DFT results

At the r²SCAN level, Cd₂Be₄Se₃Te₃ in No. 156 shows a cell volume V (12 atoms) of 284.1 Å³.
According to r²SCAN, Ba₃IrO₇ in No. 127 has a cell volume V (Z = 2) of 347.4 Å³.
At the GGA-PBEsol level, Sc11Ti8Sb8Te3 in I4/mmm shows a cell volume V of 1268 Å³, a number of atoms in the cell of 60 and a volume per atom of 21.13 Å³.
At the r2SCAN+rVV10 level, Tl₄InBr₅ in No. 166 shows a cell volume V (hexagonal axes) of 919.5 Å³ and a number of formula units Z of 3.
According to r²SCAN, HfZrPd₂Cu₂Al₂ in No. 115 has a cell volume V of 125.3 Å³ and a number of formula units Z of 1.
At the GGA-PBEsol level, Cu2ZnSnSe4 in I-42m shows a cell volume V of 363.5 Å³ and a number of atoms in the cell of 16.
At the BEEF-vdW level, PrRh₃B₂ in No. 191 shows a cell volume V (6 atoms) of 82.25 Å³.
According to r²SCAN, NaSnBi in No. 186 has a cell volume V (Z = 2) of 200.0 Å³ and a volume per atom of 33.34 Å³.
According to GGA-PBEsol, LaPd2As2 in Fmmm has a cell volume V of 379.8 Å³ and a number of formula units Z of 4.
At the GGA-PBEsol level, BiAlO3 in R32 shows a cell volume V (hexagonal axes, 30 atoms) of 364.6 Å³ and a volume per atom of 12.15 Å³.
At the r²SCAN level, Sr2TlTaO6 in Fm-3m shows a cell volume V (40 atoms) of 574.0 Å³ and a volume per atom of 14.35 Å³.
According to PBE+D3, GaAl₄As₅ in No. 44 has a cell volume V of 466.3 Å³ and a number of formula units Z of 2.
At the r²SCAN level, PaIrSi₃ in No. 107 shows a cell volume V (10 atoms) of 168.7 Å³ and a volume per atom of 16.87 Å³.
According to r2SCAN+rVV10, KSnCl₂F in No. 11 has a cell volume V of 240.9 Å³, a number of atoms in the cell of 10 and a volume per atom of 24.09 Å³.
According to GGA-PBEsol, ZnGa2PoTe3 in Cm has a cell volume V of 422.6 Å³ and a number of atoms in the cell of 14.
According to TM, ZnInAsSe in No. 160 (remark: doubtful: the cell isn't fully relaxed) has a cell volume V (hexagonal axes) of 305.0 Å³ and a number of atoms in the cell of 12.